First-principles data

[r²SCAN] ordered Si₀.₅Sn₀.₅ (#187), at 3 gigapascals: relative volume change = -4.200 %
[r²SCAN+rVV10] As1 Np1 Te1 (#11): shortest As–As distance = 2.74 Å, shortest Np–As bond length = 3.07 Å, shortest Np–Te bond length = 3.13 Å
[r²SCAN] F3 Ga2 (#12), at 16 gigapascals: directionally averaged hole effective mass (harmonic mean) = 0.773 mₑ
[r²SCAN+rVV10 with HSE06 band edges] cubic ZnSe(110)/cubic GaN(110) junction: valence band lineup (ZnSe measured from GaN) = 1.28 eV, conduction band lineup (ZnSe measured from GaN) = 0.620 eV
[r²SCAN with spin–orbit coupling] niobium oxide diiodide (#5) (remark: The undoped crystal's own electrons and holes change the coefficient by 10 μV/K or more up to 10¹⁹ per cm³ at 900 K, and the second set's often at heavier doping and lower temperature too. Those values, of which some even have their sign reversed, hang on the gap, and on giving electrons and holes the same relaxation time. r2SCAN usually makes a gap too narrow. HSE06 gives these bands a gap of 1.61 eV): thermopower of the undoped material at 600 K assuming DOS-proportional scattering = -728 μV K⁻¹, thermopower of the undoped material at 900 K assuming DOS-proportional scattering = -544 μV K⁻¹
[r²SCAN] Cl4 Mg1 Sr1 (#88): r2SCAN phonon thermal conductivity in the a direction at 300 K from Boltzmann transport theory = 1.25 W/(m K), b-axis lattice thermal conductivity at 300 K from the Boltzmann transport equation with r2SCAN = 1.25 W/(m K), c-axis lattice thermal conductivity at 300 K from the Boltzmann transport equation with r2SCAN = 1.13 W/(m K), phonon mean free path at which the normalized cumulative κL reaches 0.5 (BTE with r2SCAN, T = 300 K) = 10.4 nm, mean κ_lat at 300 K with no phonon–isotope scattering (r2SCAN phonon BTE) = 1.22 W/(m K), four-phonon contribution to the total scattering rate of heat-carrying phonons at 300 K (BTE, r2SCAN) = 12.0 %
[r²SCAN] Co2 La1 Sb1 Sn1 (#129): net spin moment = 0.00 μB/atom
[r²SCAN+rVV10] hexagonal TaSi₂(101̄0)/rhombohedral RbNdSe₂(101̄4): shortest film–substrate distance = 2.54 Å, interface dipole Δ = 0.64 eV